Calculated properties

r²SCAN+rVV10 shifted to the HSE06 gap predicts that C6H6CdN4O4 (P-1) has a photon energy at which the direct absorption coefficient reaches 1 μm⁻¹ of 3.63 eV, a calculated absorption onset energy minus bandgap of 0.05 eV, a photon energy at which the direct absorption coefficient reaches 10 μm⁻¹ of 3.68 eV, a direct absorption coefficient at 589 nm of 0.00 per μm and a η_max of an ideal 0.5 μm thick solar cell (direct transitions only) of 0.8 %. r²SCAN+rVV10 gives a film of CsCl-type TbMg (110) on orthorhombic YF3 (010) a shortest interatomic distance across the interface of 2.04 angstrom and an interface dipole of 0.71 eV. r2SCAN gives CsCl-type YTl (Pm-3m) a resistivity temperature coefficient α at 300 K of 0.34 % per K, an electrical resistivity at 77 K of 7.5 μΩ cm, a ρ_wire (8 nm, 300 K, best of three axes) of 53 μΩ cm, a 300 K current-weighted mean free path of conduction electrons of 6.7 nm, a τ_Drude (300 K) of 7.8 fs and a κel at 300 K from the Wiedemann–Franz relation of 21 W m-1 K-1. r2SCAN predicts that AgPS2 (#15) has a maximum polar-mode LO frequency ωLO of 500 cm⁻¹. DD-r²SCANH predicts that TiSi3C4 (#25) has a calculated minimum direct band gap of 2.406 eV. r²SCAN+rVV10 predicts that intermetallic Co5Pt6 (#71) has an average volume per atom of 13.9 Å³/atom. r2SCAN gives intermetallic LaPd4Zn8 (#139) a ħω_p of 4.81 eV, a root mean square (RMS) electron velocity on the Fermi surface of 5.61 ×10⁵ m/s, a λ × ρ0 of 12.9 ×10⁻¹⁶ Ω m², a min. plasma freq. of 3.36 eV, a maximum plasma energy ħω_p of 5.39 eV and a product of resistivity and electron mean free path along the most favourable axis of 10.7 ×10⁻¹⁶ Ω m². r2SCAN predicts that intermetallic Ca2IrZn2 (#12) has a Ca 3d partial density of states at the Fermi level per eV per Ca atom of 0.36, an Ir 5d partial density of states at the Fermi level per eV per Ir atom of 0.36 and a Zn 3d partial density of states at the Fermi level per eV per Zn atom of 0.008. r²SCAN+DMFT at 600 K with a fixed double counting, paramagnetic gives scandium titanium nitride (Sc8Ti10N21) (#8) a band gap of the paramagnetic state from DMFT of 0.0 eV, a correlation-induced mass enhancement calculated with DMFT of 1.07, a γ_DMFT per f.u. of 8.0 mJ/(mol K²), a maximum instantaneous local moment along a single axis (DMFT) of 1.34 μ_B and a maximum persistent local magnetic moment along one axis in the paramagnetic state (DMFT) of 0.08 μ_B. r2SCAN predicts that intermetallic Cu4In (#87) has an average atomic basin volume of copper from Bader analysis of 12.7 Å^3 and an average atomic basin volume of indium from Bader analysis of 16.0 Å^3. r²SCAN+rVV10 predicts that C18H12Dy2O14 (#2) has a Dy 5d PDOS per atom integrated over occupied states of 1.2, a centroid of the occupied Dy 5d PDOS (E_VBM = 0) of -4.14 eV, a H 1s PDOS per atom integrated over occupied states of 0.6, a centroid of the occupied H 1s PDOS (E_VBM = 0) of -5.66 eV, a C 2p PDOS per atom integrated over occupied states of 2.5 and a centroid of the occupied C 2p PDOS (E_VBM = 0) of -4.65 eV. r²SCAN+rVV10 with HSE06 band edges gives an oxygen dopant on a bismuth site (OBi) in intermetallic Y3Au3Bi4 (#220) (at the chemical potential limit most favorable to the defect) (remark: further charges may be stable) a charge-state +1 formation energy (EF at the VB maximum) of 3.61 eV, a charge-state 0 formation energy (EF at the VB maximum) of 3.92 eV, a charge-state -1 formation energy (EF at the VB maximum) of 4.10 eV, a charge-state -2 formation energy (EF at the VB maximum) of 4.67 eV and a charge-state -3 formation energy (EF at the VB maximum) of 5.32 eV. r2SCAN gives hafnium zirconium tantalum nitride (Hf3Zr3TaN8) (#166) a perceptual lightness L* of 84, an a* value of 0.00, a b* coordinate in CIELAB colour space of 73 and a CIELAB chroma C* of 73. r2SCAN predicts that intermetallic SrLaZn3In (#156) has a bulk modulus B0 of 45 GPa. MACE-MPA-0 (machine-learned potential) predicts that intermetallic Sr4ZnMg (#123) has an average volume per atom of 40.1 Å³/atom. r2SCAN gives Bi3Ni18AsS16 (#139) an unscreened Drude plasma frequency ħω_p of 1.77 eV, a lowest bare plasma energy over all polarisations of 1.53 eV, a lowest bulk plasmon energy of 21.02 eV, a Q_LSP (−ε′/ε″) at 633 nm of 0.07, a percentage of solar radiation absorbed by an opaque slab of 44 % and a luminous transmittance T_lum for a 10 nm thin film of 27 %.